DFT results

Within r2SCAN+rVV10, triclinic niobium trisulfide is found to have an E above hull of 21 meV/atom, a cohesive energy (E_coh) of 4.95 eV per atom and a density of 4.09 g/cc. When it is measured, the density is 4.143 g/cm³ (distorted ZrSe3 type).
Within r2SCAN, KCdAu3(CN)6 [P312] is found to have an E above hull of 248 meV/atom, a cohesive energy (E_coh) of 4.98 eV per atom, a density of 4.46 g/cc and an E_form (SOC) of 0.122 eV per atom.
Within r2SCAN+rVV10, Rb6SrBr8 [R-3] is found to have an E above hull of 26 meV/atom, a cohesive energy (E_coh) of 3.31 eV per atom and a density of 3.58 g/cc.
Na2ThF6 [P321] was studied in r2SCAN, where its E above hull equals 0.0 meV/atom, its cohesive energy (E_coh) equals 5.32 eV per atom, its density equals 5.54 g/cc and its E_form (SOC) equals -3.836 eV per atom.
Rb3CuBr5 [I422] was studied in r2SCAN+U+rVV10, where its E above hull equals 9 meV/atom and its density equals 3.93 g/cc.
C6H13O3P [P2_1/m] was studied in r2SCAN+rVV10, where its E above hull equals 32 meV/atom, its cohesive energy (E_coh) equals 4.41 eV per atom and its density equals 1.45 g/cc.
Within r2SCAN+rVV10, Tl2TiBr6 [P2_1/c] is found to have an E above hull of 0.0 meV/atom, a cohesive energy (E_coh) of 3.27 eV per atom, a density of 5.78 g/cc and an E_form (SOC) of -1.171 eV per atom.
Within r2SCAN+U, CsSr2UO5 [Immm] is found to have an E above hull of 0.0 meV/atom and a density of 6.25 g/cc.
MgAlCrS4 [Imma] was studied in r2SCAN, where its E above hull equals 5 meV/atom, its cohesive energy (E_coh) equals 4.26 eV per atom and its density equals 2.92 g/cc.
Within r2SCAN+rVV10, Rb2HgTeS [P2_1/m] is found to have an E above hull of 25 meV/atom, a cohesive energy (E_coh) of 2.53 eV per atom, a density of 4.67 g/cc and an E_form (SOC) of -0.941 eV per atom.
Within r2SCAN+U+rVV10, Cs5RbZnCoO5 [Cm] is found to have an E above hull of 21 meV/atom and a density of 4.93 g/cc.
39H-silicon carbide was studied in r2SCAN, where its E above hull equals 0.0 meV/atom, its cohesive energy (E_coh) equals 6.44 eV per atom and its density equals 3.22 g/cc. Measurements on SiC (6H, P63mc) find a density of 3.21 g/cm³ (calculated from cell, X-ray). Measurements on SiC (phase not stated) find a cohesive energy of 6.34 eV per atom (bulk 3D crystal).
Rb3PbMg2F9 [P-3m1] was studied in r2SCAN, where its E above hull equals 22 meV/atom, its cohesive energy (E_coh) equals 4.33 eV per atom, its density equals 4.81 g/cc and its E_form (SOC) equals -3.218 eV per atom.
C22H19NOSe [P1] was studied in r2SCAN+rVV10, where its E above hull equals 190 meV/atom, its cohesive energy (E_coh) equals 5.12 eV per atom and its density equals 1.49 g/cc.
Within r2SCAN+rVV10, C25H32F6NO2PRu [P1] is found to have an E above hull of 112 meV/atom, a cohesive energy (E_coh) of 4.76 eV per atom and a density of 1.74 g/cc.
Within r2SCAN+rVV10, FrTlSb [C2/m] is found to have an E above hull of 25 meV/atom, a density of 7.01 g/cc and an E_form (SOC) of -0.352 eV per atom.
Within r2SCAN+rVV10, NbAtCl3 [Immm] is found to have an E above hull of 26 meV/atom, a density of 4.67 g/cc and an E_form (SOC) of -1.264 eV per atom.
LiSrSeCl [R-3m] was studied in r2SCAN+rVV10, where its E above hull equals 70 meV/atom, its cohesive energy (E_coh) equals 4.08 eV per atom and its density equals 3.41 g/cc.
CsNaPdSb2 [Cmcm] was studied in r2SCAN+rVV10, where its E above hull equals 6 meV/atom, its cohesive energy (E_coh) equals 2.95 eV per atom, its density equals 5.35 g/cc and its E_form (SOC) equals -0.560 eV per atom.
CuFeI2Cl2 [C2] was studied in r2SCAN+U+rVV10, where its E above hull equals 135 meV/atom, its density equals 4.06 g/cc and its E_form (SOC) equals -0.552 eV per atom.
ordered Ac2Se0.5S2.5 [Immm] was studied in r2SCAN+rVV10, where its E above hull equals 112 meV/atom, its cohesive energy (E_coh) equals 5.76 eV per atom, its density equals 5.99 g/cc and its E_form (SOC) equals -2.416 eV per atom.
KGeAsSe3 [P2_1/m] was studied in r2SCAN+rVV10, where its E above hull equals 95 meV/atom, its cohesive energy (E_coh) equals 3.21 eV per atom and its density equals 4.39 g/cc.
Within r2SCAN, CsRb2HgF6 [P21/c] is found to have an E above hull of 20 meV/atom, a cohesive energy (E_coh) of 3.10 eV per atom, a density of 4.72 g/cc and an E_form (SOC) of -2.315 eV per atom.
Within r2SCAN+rVV10, C7H4O3Pb [P2_1/c] is found to have an E above hull of 166 meV/atom, a cohesive energy (E_coh) of 5.44 eV per atom, a density of 3.43 g/cc and an E_form (SOC) of -0.417 eV per atom.